First-principles data

crystal & symmetry & system & functional & result \\
\hline
lanthanum nickel silicide (La$_2$NiSi$_2$) & C2/m & - & r2SCAN & distance to the convex hull 25 meV atom⁻¹; E$_{coh}$ 5.13 eV per atom; density of states at the Fermi level 0.44 per eV per atom; bare Sommerfeld coefficient 5.15 mJ/(mol K²); calculated density 5.81 g/cm3 \\
potassium cobalt sulfide (KCo$_2$S$_2$) & I4/mmm & - & r2SCAN & distance to the convex hull 17 meV atom⁻¹; E$_{coh}$ 3.98 eV per atom; density of states at the Fermi level 0.37 per eV per atom; bare Sommerfeld coefficient 4.35 mJ/(mol K²); calculated density 3.98 g/cm3 \\
thallium silver hafnium chloride (TlAg$_2$HfCl$_8$) & P$\bar{1}$ & - & r2SCAN+rVV10 & distance to the convex hull 62 meV atom⁻¹; E$_{coh}$ 3.51 eV per atom; density of states at the Fermi level 0.17 per eV per atom; bare Sommerfeld coefficient 4.9 mJ/(mol K²); calculated density 4.71 g/cm3; energy of formation including the spin-orbit interaction -1.335 eV per atom \\
MoPt$_2$ intermetallic & Immm & -2% uniaxial strain along [010] & PBEsol+DMFT & electronic specific heat coefficient 4.758 mJ/(mol K²) \\
Ca2YAg2 & P4/mbm & - & r2SCAN & distance to the convex hull 47 meV atom⁻¹; E$_{coh}$ 3.03 eV per atom; density of states at the Fermi level 0.53 per eV per atom; bare Sommerfeld coefficient 6.30 mJ/(mol K²); calculated density 4.60 g/cm3 \\
Ga2TeSe2 & I41md & - & r2SCAN+rVV10, harmonic & maximum phonon frequency (r2SCAN) 295 cm⁻¹; r²SCAN-calculated S$_{vib}$ at 298 K 192.5 J/(mol K); phonon ω$_{min}$ (r2SCAN, negative if imaginary, else 0) 0 cm⁻¹; single-axis r.m.s. atomic displacement √⟨u²⟩ of Te at T = 0 K (r2SCAN meta-GGA) 0.0473 Å; tellurium phonon band centre ω$_{av}$ (r2SCAN) 92 cm⁻¹; tellurium mean force constant ⟨F⟩ calculated with r2SCAN 96 N/m \\
Co$_2$AsTe$_2$ & P6$_3$/mmc & 2D sheet, 1 layer & PBEsol+DMFT & electronic specific heat coefficient 9.420 mJ/(mol K²) \\
lanthanum nickel germanide (La$_2$Ni$_3$Ge) & P$\bar{6}$m2 & - & r2SCAN & distance to the convex hull 30 meV atom⁻¹; E$_{coh}$ 4.78 eV per atom; density of states at the Fermi level 0.52 per eV per atom; bare Sommerfeld coefficient 7.26 mJ/(mol K²); calculated density 7.24 g/cm3 \\